Simulation summary

Q: What does r2SCAN+rVV10 give for AgBi₂Se₃Cl (#12)?
A: The unit-cell volume (Z = 4) is 753.5 Å³.